- RuRhAl4 (space group Cmmm): SevenNet-l3i5 (machine-learned potential) volume of the unit cell 170.2 Å³, number of formula units Z 2
- BeAg2SnTe2Se2 (space group C2): r²SCAN+D3(BJ) unit-cell volume (16 atoms) 429.1 Å³
- orthorhombic GeS (space group Pnma): rev-vdW-DF2 unit cell volume 166.5 Å³, number of formula units Z 4, volume per atom 20.81 Å³
- Ag5Hf2F13 (space group P1): r²SCAN+rVV10 conventional cell volume (20 atoms) 279.8 Å³
- BaMgLi2V2O8 (space group P-3): LDA cell volume V 161.6 Å³, number of formula units Z 1
- Sr2Zn2GeSn (space group P-6m2): SG4 cell volume V 153.6 Å³, number of atoms in the cell 6
- NiMn12Cl20F6 (space group P-3): r²SCAN+U+rVV10 volume of the unit cell (Z = 1) 823.7 Å³
- InSeO3F (space group P2_1/m): PBEsol conventional cell volume 179.1 Å³, number of formula units Z 2
- pyrochlore LHO: HSEsol conventional cell volume (88 atoms) 1219 Å³
- magnesium germanium nitride (space group R-3m): r2SCAN volume of the conventional unit cell (hexagonal axes) 112.8 Å³, number of atoms in the cell 12
- PtAg3 (space group Pm-3m): PBEsol cell volume (Z = 1) 64.41 Å³
- Pd3Pt5In4 (space group P-1): HSE06 unit cell volume (Z = 1) 198.9 Å³
- AlGa (space group P4/mmm): rVV10 volume of the unit cell 35.39 Å³, number of formula units Z 1
- AlSbTe (space group Pnma): rev-vdW-DF2 unit-cell volume (12 atoms) 369.1 Å³
- Sr2ZrRuO6 (space group C2/m): PBE conventional cell volume (Z = 2) 265.2 Å³
- UFeB4 (space group Pbam): r²SCAN+rVV10 unit cell volume (Z = 4) 228.0 Å³, volume per atom 9.500 Å³